Calculated properties

Antisite vanadium on the magnesium sublattice in Mg2N3V (Cmc2_1) was studied in r2SCAN with HSE06 band edges (remark: further charges may be stable), where its trap level Et − Ev (3+/2+) equals 1.16 eV, its trap depth Ec − Et (3+/2+) equals 1.90 eV, its trap level Et − Ev (2+/+) equals 1.63 eV and its trap depth Ec − Et (2+/+) equals 1.42 eV.
Within r2SCAN+rVV10, Pm-3n Nb3Pt(100) on Pmc21 AlGaN2(010) [wurtzite (10-10)] (remark: this method failed a lab check: work of separation) is found to have a W_sep of 3.96 J/m2.
O6TiZr2 (P4_2/mnm) (for T = 300 K) was studied in r²SCAN, where its frequency below which phonons contribute 50% of κL in 100 nm grains equals 119 cm-1 and its frequency below which phonons contribute 90% of κL in 100 nm grains equals 291 cm-1.
Within r²SCAN, an Al4NiPt3Sr2(0 0 1) slab (P-4m2) (half a layer of Sr termination above Al) is found to have a work function Φ of 2.09 eV.
Hf2S8SnV (P2/m) was studied in rVV10, where its magnetization M equals 0.08 μB/atom.
Within r²SCAN, a random solid solution of Ir0.492Rh0.508 (Fm-3m) is found to have an average volume per atom of 13.9 Å³ per atom.
Within r2SCAN+SOC, electrons as charge carriers in Nb3O20TaV4 (Pm) is found to have a highest power factor normalised by the relaxation time at room temperature of 6.7 ×10¹⁰ W/(m K² s), a highest power factor normalised by the relaxation time at 600 K of 16 ×10¹⁰ W/(m K² s) and a highest power factor normalised by the relaxation time at 900 K of 25 ×10¹⁰ W/(m K² s).
Within r²SCAN, BBa2PPt6 (R-3m) is found to have a resistivity–mean free path product along the worst axis of 78.3 ×10⁻¹⁶ Ω m².